Calculated properties

HSE06 gives Ti3Nb2Cr2 [C2/m] a conventional cell volume (14 atoms) of 216.8 Å³.
PBEsol predicts that HgNiYGe2 [I-4m2] has a conventional cell volume (10 atoms) of 181.7 Å³.